Calculated properties

Formula, Space group, Functional, Result
Na2LiCdF6, P21/c, r2SCAN meta-GGA, magnetic moment per atom 0.10 μ_B/atom
K2HgSnI6, R3, r²SCAN+rVV10, energy above the convex hull 53 meV/atom; cohesive energy (E_coh) 2.36 eV per atom; volumetric mass density 4.32 g cm⁻³; energy of formation including the spin-orbit interaction -0.874 eV per atom
Ba2ScNpO6, "Fm-3m, cubic", r²SCAN+U, mean Bader charge on barium atoms 1.59 e; mean Bader charge on scandium atoms 2.10 e; mean Bader charge on neptunium atoms 2.63 e; mean Bader charge on oxygen atoms -1.32 e
CdHgZn2S4, "P-42m, tetragonal", PBEsol+D3(BJ), heat of formation -0.66 eV per atom
HgBr2, "P-3m1, trigonal", r²SCAN+rVV10, main component Vzz of the EFG tensor at Br -4.70 ×10²¹ V/m²; quadrupole asymmetry parameter for bromine 0.00; absolute value of eQV_zz/h at the bromine nucleus 35.1 MHz; Br NQR frequency ν_NQR (highest line) 17.5 MHz
Sr3CaBr8, "I4/mmm, tetragonal", DFT (PBEsol), atomic volume 31.6 Å³/atom
C14H12CuN4O4, "P21/c, monoclinic", r²SCAN+rVV10 shifted to the HSE06 gap, refractive index in the long-wavelength limit 1.75; high-frequency dielectric constant 3.07; real refractive index (589 nm) 1.79; optical anisotropy Δn in the long-wavelength limit 0.224; birefringence (λ = 589 nm) 0.248; Abbe number Vd 29
In4NAs3, R3m, DFT (PBEsol), atomic volume 24.8 Å³/atom